trigonal Sr2Bi2S5 [P-3m1] was studied in r²SCAN+rVV10, where its Sr-site V_zz equals -1.22 ×10²¹ V/m², its strontium electric field gradient (EFG) asymmetry parameter equals 0.00, its absolute value of the nuclear quadrupole coupling constant of strontium equals 9.00 MHz, its highest NQR transition frequency for Sr equals 1.50 MHz, its Bi-site V_zz equals 6.12 ×10²¹ V/m² and its bismuth electric field gradient (EFG) asymmetry parameter equals 0.00.

monoclinic SrBiMn2O6 [Cm] was studied in r²SCAN+U, where its calculated band gap including spin-orbit coupling equals 0.00 eV.

Within r²SCAN+rVV10, tetragonal MnPo [P4/nmm] is found to have a cell volume per atom of 31 Å³/atom.

Within r2SCAN, tetragonal CaCuSi3 [I4mm] is found to have an average Bader volume of Ca of 13.2 Å³, an average Bader volume of Cu of 15.9 Å³ and an average Bader volume of Si of 18.3 Å³.

monoclinic CsKMoO4 [P21/m] was studied in HSE06, where its calculated electronic band gap equals 6.2 eV.

Within r2SCAN, tetragonal Sc3TiRu4 [P4/mmm] is found to have an interband contribution to ε_2 at 3 eV of 20 and an interband contribution to ε_2 at 5 eV of 13.

Within r2SCAN, orthorhombic LaZn6 [Pnma] is found to have a density of electronic states at ε_F of 0.38 per eV per atom.

Within HSE06, an interstitial H atom in triclinic La2W2O9 [P-1] is found to have a (+/0) CTL above the VBM of 3.94 eV, a (+/0) CTL below the CBM of 0.55 eV, a (0/-) CTL above the VBM of 4.06 eV and a (0/-) CTL below the CBM of 0.43 eV.

Within r²SCAN+rVV10 shifted to the HSE06 gap, orthorhombic CsRbInBr3 [Cmmm] is found to have a calculated blueshift of the absorption onset from the bandgap of 0.39 eV, a photon energy at which the direct absorption coefficient reaches 10 μm⁻¹ of 3.63 eV, a direct optical absorption coefficient α at λ = 589 nm of 5.6 per μm and an ideal solar cell efficiency for a 0.5 μm thick absorber with direct absorption only of 21.3 %.

amorphous Si85Al9Sr6 oxide was studied in r2SCAN (remark: a learned potential made the glass), where its ε(0) equals 4.55.

Within r²SCAN+U, an orthorhombic NiRh2O4(103) slab [Imma] (on: cation) (remark: with the H2O split) is found to have a H2O adsorption energy at a metal or metalloid cation site of -1.49 eV.

Within r2SCAN, tetragonal LaRhPdSnSb [P4/nmm] is found to have a 5s orbital population per Sb atom (occupied states) of 1.5, a centroid of the occupied Sb 5s PDOS (E_F = 0) of -10.28 eV, a 5p orbital population per Sb atom (occupied states) of 3.3 and a centroid of the occupied Sb 5p PDOS (E_F = 0) of -3.80 eV.

delta-TaN was studied in revPBE, where its heat of formation equals -0.7 eV atom⁻¹. Measurements on TaN (phase not stated) find a formation enthalpy of -58.2 kcal/mol (298 K).

Within r2SCAN, glassy Co66B27Fe7 (remark: a learned potential made the glass) is found to have a harmonic phonon specific heat at 500 K of 0.509 J/(g K) and a harmonic phonon specific heat at 600 K of 0.520 J/(g K).

Within r2SCAN, CoTe [P63/mmc] is found to have a max. atomic moment of 1.53 Bohr magnetons, a magnetisation μ_0M of 0.00 T, an absolute value of the spin polarization at E_F of 0.00 % and a magnetic energy difference ΔE = E_other − E_FM (lowest-energy other order) of -10 meV per magnetic atom.

cubic Hf3TaO [Pm-3m] (+3% uniaxial strain along [110]) was studied in PBEsol, where its lowest zone-center optical phonon frequency (negative if imaginary) equals 105.8 cm^-1.

orthorhombic Y2CoRhGa [Imm2] was studied in r²SCAN with spin–orbit coupling, where its Co orbital moment for magnetization along the c axis equals 0.078 Bohr magnetons, its Rh orbital moment for magnetization along the c axis equals 0.010 Bohr magnetons, its Y orbital moment for magnetization along the b axis equals -0.001 Bohr magnetons, its Co orbital moment for magnetization along the b axis equals 0.076 Bohr magnetons and its Rh orbital moment for magnetization along the b axis equals 0.013 Bohr magnetons.

Within HSE06, an interstitial Co atom in O66.67Ti33.33 glass (mean over sites) (remark: this method missed its lab check; a learned potential made the glass) is found to have an ε_vert(+1→+2) − E_VBM of 2.53 eV and an energy separation from the vertical +1 → +2 level up to the conduction band edge of 1.69 eV.

orthorhombic SnO2 [Pnma] was studied in HSE06, where its heat of formation equals -1.5 eV atom⁻¹. Experiment gives SnO2 (P42/mnm) a formation enthalpy of -580.8 kJ/mol (298 K, combustion calorimetry).

triclinic In2P2S2Te3Se3 [P1] was studied in DD-RSH-CAM, where its calculated electronic band gap equals 2.0 eV.

orthorhombic Ag2Au4Al [Cmmm] was studied in r2SCAN, where its average Bader volume of Ag equals 17.9 Å³, its average Bader volume of Au equals 20.0 Å³ and its average Bader volume of Al equals 5.9 Å³.

hexagonal Hf4SiN3 [P63/mmc] was studied in r2SCAN, where its hyperbolic bandwidth equals 0.00 eV, its C* value in CIELAB colour space equals 1, its lightness in CIE L*a*b* colour space equals 86, its a* (redness/greenness) equals 0.00, its b* (yellowness/blueness) equals -1 and its smallest principal value of ħω_p equals 4.57 eV.

Within rVV10, monoclinic Ca2HfVSb4 [P2/m] (on the lattice of Ca2HfZrSb4) is found to have a calculated electronic band gap of 0.0 eV.

Within HSE06, monoclinic Ca6Bi3P [C2/m] is found to have a calculated minimum direct band gap of 1.23 eV, a calculated band gap including spin-orbit coupling of 0.82 eV and a calculated lowest direct energy gap with spin–orbit effects of 0.82 eV.